Calculated properties

formula & symmetry & system & method & remark & result & experiment \\
\hline
non-crystalline O60Ga40 & - & copper interstitial, arithmetic mean over sites & hybrid DFT (HSE06) & this method missed its lab check; a learned potential made the glass; only 1 of 6 sites gave a value & vertical level position in the gap measured from E_V, charge change +2 to +3 -0.76 eV; +2 → +3 charge transition level below the conduction band bottom, atoms fixed in the relaxed structure of charge state +2 4.63 eV; vertical level position in the gap measured from E_V, charge change 0 to +1 0.73 eV; 0 → +1 charge transition level below the conduction band bottom, atoms fixed in the relaxed structure of charge state 0 2.94 eV; vertical level position in the gap measured from E_V, charge change 0 to -1 3.75 eV; 0 → -1 charge transition level below the conduction band bottom, atoms fixed in the relaxed structure of charge state 0 -0.07 eV & - \\
monoclinic BiInS & #12 & - & HSE06 + SOC & - & thermoelectric power of the undoped crystal along its least conducting principal axis at 300 K -573 μV/K; thermoelectric power of the undoped crystal along its least conducting principal axis at 600 K -286 μV/K; thermoelectric power of the undoped crystal along its least conducting principal axis at 900 K -207 μV/K & - \\
Ba2InO3Cl & P4/nmm & - & r²SCAN+rVV10 & - & formation energy per atom -2.66 eV per atom & - \\
rhombohedral Ag3TeSe3Cl & #160 & - & r²SCAN+rVV10 & - & avg. Bader vol. (Ag) 22.7 Å³; avg. Bader vol. (Te) 33.6 Å³; avg. Bader vol. (Se) 29.1 Å³; avg. Bader vol. (Cl) 30.2 Å³ & - \\
Dy5Ni2Sb & I4/mcm & - & DFT (r2SCAN) & - & room-temperature resistivity 190.0 μΩ·cm & - \\
Gd3Mg3Hg2Zn & P-62m & - & DFT (r2SCAN) & - & formation energy per atom -0.39 eV per atom & - \\
hexagonal MnCoIr2 & #194 & - & DFT (r2SCAN) & - & density 15.34 g cm⁻³; ΔE vs. competing phases 138 meV atom⁻¹; E_coh per atom 5.66 eV per atom; Fermi-level density of states 0.66 per eV per atom & - \\
orthorhombic PbGa2O4 & #40 & - & DFT (r2SCAN) & - & elastic stiffness constant C44 24.2 GPa; elastic stiffness constant C55 38.1 GPa; elastic stiffness constant C66 33.2 GPa & - \\
hexagonal LaYAl & #187 & - & DFT (r2SCAN) & - & d ln M/d ln V 2.17; modulus of hydrostatic compression 45.6 GPa & - \\
tetragonal BaNbO2N & #99 & - & DFT (r2SCAN) & - & m_e* 0.58 m0 & - \\
tetragonal Na2CaThF8 & #119 & - & DFT (r2SCAN) & - & electron DOS effective mass 23 m0; N_C (300 K) 2.7e+21 per cm³; E_CB2 − E_CB1 0.00 eV; effective mass of a hole (m*_h) 3.9 m0; effective hole mass for density of states calculations 3.9 m0; VB effective density of states at 300 K 2e+20 per cm³ & - \\
orthorhombic RbLuMnTe3 & #63 & - & r²SCAN+rVV10 & - & electron DOS effective mass 3.4 m0; N_C (300 K) 1.6e+20 per cm³; ΔE to next CB (same spin) 0.00 eV; effective mass of a hole (m*_h) 0.75 m0; effective hole mass for density of states calculations 1.0 m0; VB effective density of states at 300 K 2.6e+19 per cm³ & - \\
cubic MgZrIrGa & #216 & - & DFT (r2SCAN) & - & average volume per atom 16.4 Å^3/atom & - \\
Ba2Ta2TeO10 & Pbca & - & DFT (r2SCAN) & - & modulus of the tantalum nuclear quadrupole coupling e²Qq/h 1095 MHz; highest nuclear quadrupole resonance frequency of tantalum 223 MHz; zz component of the Te electric-field-gradient tensor in its principal axis system -13.7 ×10²¹ V/m²; EFG asymmetry parameter η at the Te site 0.23 & - \\
Rb2NaBiCl6 & P21/c & - & r²SCAN+rVV10 & - & Bi–Cl nearest-neighbor distance 2.70 Å; Na–Cl nearest-neighbor distance 2.73 Å; Rb–Cl nearest-neighbor distance 3.27 Å & - \\
alpha-AlO(OH) & - & - & DFT (r2SCAN) & - & density 3.38 g cm⁻³; E_coh per atom 5.40 eV per atom & density 3.38 g/cm³ (diaspore, 298 K) \\